DFT results

HSE06 hybrid DFT predicts that interstitial O (O_{i}) diffusion in ZnTe in #216 (zinc-blende, net charge 0) has a migration barrier (in all three dimensions) of 1.02 eV.
r2SCAN and r2SCAN+rVV10 predicts that Ag2WS4 in #111 has a largest Pockels coefficient of 0.70 pm/V, a largest n3r of 7.45 pm/V and a largest n3r over the permittivity along the field of 1.34 pm/V.
r2SCAN+SOC predicts that Fe5Ni6Ir in Immm has a spin magnetisation of 1.66 T.
r2SCAN meta-GGA predicts that YRuGe in #139 has an electrons per atom (filled shells, Ge 4p) of 3.0 and a band centre from the Fermi level (filled shells, Ge 4p) of -2.84 eV.
r2SCAN meta-GGA predicts that CeRu2B2(010) surface in #70 (top layer B, then CeRu2) has an outer atoms move out from slab middle (B) of -0.25 Å.
r2SCAN meta-GGA gives Ag2MgGeTe4 in #121 a density of 5.34 g/cm³, an energy above competing phases of 15 meV/atom and a cohesive energy of 2.87 eV/atom.
r2SCAN meta-GGA gives IrZnGe in P4/nmm an absorption of a small sphere in water (400 to 700 nm) of 12 μm²/μm³ and an absorption of a small sphere in water (700 to 1350 nm) of 8.1 μm²/μm³.
HSE06+SOC gives ordered Cd0.75Zn0.25Te in #121 a undoped conductivity over relaxation time (900 K) of 0.00057 ×10¹⁸ per Ω m s.
r2SCAN meta-GGA predicts that ScCuIn2 in #63 has an electrons per atom (filled shells, Sc 3d) of 1.8, a band centre from the Fermi level (filled shells, Sc 3d) of -1.74 eV, an electrons per atom (filled shells, Cu 3d) of 9.7, a band centre from the Fermi level (filled shells, Cu 3d) of -3.65 eV, an electrons per atom (filled shells, In 5s) of 1.1 and a band centre from the Fermi level (filled shells, In 5s) of -6.29 eV.
HSE06 hybrid DFT predicts that CsLaTe2 in #160 (-2.4% uniaxial strain along [11-20]) has a computed smallest direct gap of 2.677 eV, an energy relative to the unstrained cell of 2.759 meV/atom and a uniaxial stress, positive in tension of -0.845 GPa.
B3LYP gives Heusler Ru2HfSn in #225 a computed least direct gap of 0.56 eV.
r2SCAN+rVV10 gives Sr4AlP4 in #137 a nearest neighbours (Al–P) of 2.39 Å and a nearest neighbours (Sr–P) of 3.11 Å.
r2SCAN+SOC predicts that holes in Zr2TiNi2Pd2As4 in #6 (remark: The undoped crystal's own electrons and holes change the coefficient by 10 μV/K or more up to 10²⁰ per cm³ at 300 K, up to 10²¹ at 600 K and up to 10²¹ at 900 K, and the second set's often at heavier doping and lower temperature too. Those values, of which some even have their sign reversed, hang on the overlap, and on giving electrons and holes the same relaxation time. r2SCAN can close a real gap. HSE06 gives these bands no gap) has a Seebeck coefficient at 600 K (doping 1e+18 per cm³) of -4 μV/K, a Seebeck coefficient at 600 K (doping 1e+19 per cm³) of -4 μV/K, a Seebeck coefficient at 600 K (doping 1e+20 per cm³) of 4 μV/K and a Seebeck coefficient at 600 K (doping 1e+21 per cm³) of 40 μV/K.
r2SCAN meta-GGA gives Ti2Mo in C2/m (remark: metallic, and in good metals electrons carry most of the heat) a bulk over shear modulus of 2.62, a longitudinal sound speed of 5.91 km/s, a transverse sound speed of 2.98 km/s, a mean sound speed of 3.34 km/s, a Debye temperature of 392 K and a minimum lattice thermal conductivity of 1.0 W/(m K).
r2SCAN meta-GGA gives SrAuZnSn2 in I-4m2 a computed band gap with spin-orbit coupling of 0.00 eV.
r2SCAN with hybrid band edges gives a-Zr0.9Sc0.1O1.95/4H-SiC (remark: a learned potential made the glass) a hole barrier of 2.124 eV.
r2SCAN+rVV10 gives ordered LiBaSb0.5As0.5 in #187 an electron density of states mass of 1.2 m_e, an effective density of conduction states at 300 K of 3.2e+19 per cm³, a distance to the next conduction band of 0.33 eV, a hole mass of 0.46 m_e, a hole density of states mass of 0.72 m_e and an effective density of valence states at 300 K of 1.5e+19 per cm³.
r2SCAN meta-GGA gives Hf3Ta3N in #227 a states at Fermi level with spin-orbit coupling of 0.89 per eV per atom and a cohesive energy with spin-orbit coupling of 6.99 eV/atom.
r2SCAN meta-GGA predicts that the Mössbauer signal from 193Ir nuclei in Nb2Ir2GaBi in #122 has an isomer shift against Ir metal (Ir) of 1.23 mm/s.
r2SCAN meta-GGA gives FeNi2(010) surface in #63 a surface energy of 2.22 J/m².
r2SCAN meta-GGA gives AlB2-type TiB2 in P6/mmm (at 600 K) (remark: metallic, and in good metals electrons carry most of the heat; by r2SCAN, their part is 110 W/(m K) at 300 K; the lattice part leaves out scattering by electrons, so may be too high) a lattice thermal conductivity (a) of 62 W/(m K), a lattice thermal conductivity (b) of 62 W/(m K) and a lattice thermal conductivity (c) of 48 W/(m K).
r2SCAN+U+rVV10 predicts that FeIrBr6 in P-31c has an electron density of states mass of 22 m_e, an effective density of conduction states at 300 K of 2.6e+21 per cm³, a distance to the next conduction band of its spin of 0.00 eV, a hole mass of 4.2 m_e, a hole density of states mass of 9.0 m_e and an effective density of valence states at 300 K of 6.8e+20 per cm³.
N12 predicts that BaSrMgH6 in P3m1 has an elastic constant C33 of 82.32 GPa, an elastic constant C44 of 36.04 GPa, a Poisson's ratio (Hill average) of 0.173, a longitudinal speed of sound in a polycrystal of 4.949 km/s, a transverse speed of sound in a polycrystal of 3.112 km/s and an elastic Debye temperature of 438.3 K.
r2SCAN meta-GGA gives CaY2ZrN4 in #10 an elastic constant (C11) of 368 GPa, an elastic constant (C12) of 85.1 GPa, an elastic constant (C13) of 84.7 GPa, an elastic constant (C22) of 350 GPa, an elastic constant (C23) of 80.9 GPa and an elastic constant (C33) of 351 GPa.
r2SCAN meta-GGA gives BaPt2P2 in #129 a states at the Fermi level per eV per atom of its element (Ba 5d) of 0.60, a states at the Fermi level per eV per atom of its element (Pt 5d) of 0.36 and a states at the Fermi level per eV per atom of its element (P 3p) of 0.45.
r2SCAN meta-GGA predicts that La6Au5Ge in #71 has a nearest neighbours (La–Au) of 3.17 Å and a nearest neighbours (La–Ge) of 3.21 Å.
DFT (PBEsol) gives Pt3Al in #225 a computed band gap of 0.00 eV.
r2SCAN+SOC gives Ta2MoSi2(100) surface in #127 (6.5 Å film) a surface ionization energy of 4.53 eV.
r2SCAN meta-GGA predicts that VCo7 in #225 has a net moment of 1.22 μB per atom.
r2SCAN+rVV10 predicts that ZrSe2S(001) surface in #11 (top layer 2 Se, then Zr, from the bulk band edges) has a surface ionization energy of 5.90 eV.
r2SCAN meta-GGA predicts that ErPdAl in #62 has a field gradient Vzz (Pd) of 14.3 ×10²¹ V/m², a field gradient's asymmetry (Pd) of 0.39, a quadrupole coupling size (Pd) of 229 MHz, a highest NQR line (Pd) of 66.8 MHz, a field gradient Vzz (Al) of -1.22 ×10²¹ V/m² and a field gradient's asymmetry (Al) of 0.76.
r2SCAN meta-GGA predicts that ordered Nb3W0.5Mo0.5 in #38 has an electrons per atom (filled shells, Nb 4d) of 4.2, a band centre from the Fermi level (filled shells, Nb 4d) of -1.81 eV, an electrons per atom (filled shells, W 5d) of 4.9, a band centre from the Fermi level (filled shells, W 5d) of -1.91 eV, an electrons per atom (filled shells, Mo 4d) of 5.2 and a band centre from the Fermi level (filled shells, Mo 4d) of -1.88 eV.